| Compound | Space group | Method | Result |
|---|---|---|---|
| C2N4O4Se3 | C2/c | rVV10 | unit cell volume (Z = 4) 824.9 Å³; volume per atom 15.86 Å³ |
| NaSrHg | Pnma | r2SCAN+rVV10 | unit cell volume (Z = 4) 385.2 Å³ |
| Cs<sub>2</sub>Ag<sub>2</sub>NiPdSe<sub>4</sub> | Pmm2 | r2SCAN+rVV10 | unit cell volume (10 atoms) 273.8 Å³ |
| LaRhGa3 | Fmm2 | DFT (PBEsol) | unit cell volume (20 atoms) 385.7 Å³ |
| KLaTi<sub>2</sub>O<sub>6</sub> | Amm2 | MACE-MPA-0 (machine-learned potential) | unit cell volume (20 atoms) 245.4 Å³ |
| AlB3O6 | P63/m | r2SCAN meta-GGA | unit cell volume (20 atoms) 209.0 Å³ |
| LiBO<sub>2</sub> | I-42d | r2SCAN meta-GGA | unit cell volume (16 atoms) 114.2 Å³ |
| Ga4TeSeS2 | P3m1 | PET-OMAD-S+D3(BJ) (machine-learned potential) | unit cell volume 180.6 Å³; number of atoms in the cell 8 |
| PtCu3 | Pm-3m | DFT (PBEsol) | unit cell volume (4 atoms) 49.16 Å³; volume per atom 12.29 Å³ |
| CuMg<sub>9</sub>O<sub>10</sub> | C2/m | r2SCAN meta-GGA | unit cell volume 372.4 Å³; number of formula units Z 2; volume per atom 9.310 Å³ |
| TiVAl | I4mm | DFT (PBEsol) | unit cell volume (Z = 2) 90.25 Å³ |
| LaCoHf<sub>2</sub>N<sub>4</sub> | P2/c | r2SCAN meta-GGA | unit cell volume (16 atoms) 209.4 Å³ |